DFT results

HfEr$_{2}$S$_{5}$ (Pbam), (010)-oriented surface / r2SCAN+rVV10 / surface energy: 0.34 J/m²
MgCu$_{2}$SiTe$_{3}$S (Cm), (110)-oriented surface / r2SCAN+rVV10 / surface energy: 0.53 J/m²
BiPd$_{2}$Ca$_{2}$ (P4/mbm), (100)-oriented surface, 3.9 Å film / PBEsol / surface energy: 0.91 J/m²
Pt$_{2}$ScSi (Cmcm), (100)-oriented surface, terminated by Pt2ScSi over Pt2ScSi / r²SCAN / surface energy: 1.90 J/m²
Al$_{13}$Fe$_{3}$ (R3c), (31$\bar{4}$2)-oriented surface, no spin / r²SCAN / surface energy: 1.51 J/m²
Co$_{3}$Fe$_{3}$Si$_{2}$ (R3m), (01$\bar{1}$8)-oriented surface / r²SCAN / surface energy: 2.42 J/m²
GaMo$_{5}$ (P$\bar{3}$m1), (01$\bar{1}$1)-oriented surface / r²SCAN / surface energy: 2.71 J/m²
akimotoite (magnesium metasilicate) (R$\bar{3}$), (01$\bar{1}$2)-oriented surface, terminated by O over O and Mg / r²SCAN / surface energy: 1.46 J/m²
AuCrTe2 (R-3m), (11-20) surface, 5.9 Å film / PBEsol / surface energy: 0.52 J/m²
BPH$_{6}$ (Pmn2$_{1}$), (201)-oriented surface / r2SCAN+rVV10 / surface energy: 0.22 J/m²
MnW$_{2}$B$_{2}$ (Cmmm), (061)-oriented surface / r²SCAN / surface energy: 3.23 J/m²
TeSe5 (C2), (110) surface / r2SCAN+rVV10 / surface energy: 0.21 J/m²
TiTcSi (P-62m), (11-21) surface / r²SCAN / surface energy: 2.59 J/m²
Hf3Be2C4 (R-3m), (10-17) surface / r²SCAN / surface energy: 1.72 J/m²
ReTeSe (F-43m), (100) surface / r2SCAN+rVV10 / surface energy: 0.76 J/m²
Al$_{2}$Mg$_{5}$ (Ibam), (011)-oriented surface / r²SCAN / surface energy: 0.81 J/m²